* NbWMo (C2/m, no. 12): r2SCAN mean Bader charge (Nb) 0.63 e, mean Bader charge (W) -0.46 e, mean Bader charge (Mo) -0.17 e
* Na₂SnSe₃ (P2₁/c, no. 14): r2SCAN+rVV10 mean Bader charge (Na) 0.86 e, mean Bader charge (Sn) 1.26 e, mean Bader charge (Se) -1.00 e
* C₁₀H₈N₁₄O₁₀ (P-1, no. 2): r2SCAN+rVV10 mean Bader charge (C) 1.13 e, mean Bader charge (H) 0.39 e, mean Bader charge (O) -0.66 e, mean Bader charge (N) -0.56 e
* MgP₈N₁₄ (Cmcm, no. 63): r2SCAN mean Bader charge (Mg) 1.77 e, mean Bader charge (P) 3.65 e, mean Bader charge (N) -2.21 e
* La₂Rh₂PtSi₃ (Amm2, no. 38): r2SCAN mean Bader charge (La) 1.60 e, mean Bader charge (Rh) -0.94 e, mean Bader charge (Pt) -1.57 e, mean Bader charge (Si) 0.09 e
* K2TeS4 (C2/m): r2SCAN+rVV10 mean Bader charge (K) 0.82 e, mean Bader charge (Te) 0.52 e, mean Bader charge (S) -0.54 e
* SrPtAuSb₂ (P2₁/m, no. 11): r2SCAN mean Bader charge (Sr) 1.47 e, mean Bader charge (Pt) -1.18 e, mean Bader charge (Au) -0.65 e, mean Bader charge (Sb) 0.18 e
* RhPtGa3 (Immm): r2SCAN mean Bader charge (Rh) -0.86 e, mean Bader charge (Pt) -1.00 e, mean Bader charge (Ga) 0.62 e
* IrF4 (P212121): r2SCAN mean Bader charge (Ir) 2.18 e, mean Bader charge (F) -0.55 e
* C18H10F4 (P-1): r2SCAN+rVV10 mean Bader charge (C) 0.11 e, mean Bader charge (H) 0.08 e, mean Bader charge (F) -0.70 e
* lithium zinc orthogermanate (Pmn2₁, no. 31): r2SCAN mean Bader charge (Li) 0.89 e, mean Bader charge (Zn) 1.30 e, mean Bader charge (Ge) 2.42 e, mean Bader charge (O) -1.38 e
* SrMg2Au2 (I4/mmm): r2SCAN mean Bader charge (Sr) 1.42 e, mean Bader charge (Mg) 1.46 e, mean Bader charge (Au) -2.17 e
* Tl₂Pd₂O₇ (Fd-3m, no. 227): r2SCAN mean Bader charge (Tl) 1.65 e, mean Bader charge (Pd) 1.55 e, mean Bader charge (O) -0.92 e
* Ca₃Rh₂Si₄ (C2/m, no. 12): r2SCAN mean Bader charge (Ca) 1.36 e, mean Bader charge (Rh) -1.35 e, mean Bader charge (Si) -0.34 e
* NbAu (Cmme): r2SCAN mean Bader charge (Nb) 0.49 e, mean Bader charge (Au) -0.49 e
* Ca₃AsN (Pm-3m, no. 221): r2SCAN mean Bader charge (Ca) 1.40 e, mean Bader charge (As) -2.13 e, mean Bader charge (N) -2.05 e